We ran DFT-r2SCAN on La₂TiIr₄Ge₃ (P4̄m2) and found that its incompressibility is 159 GPa.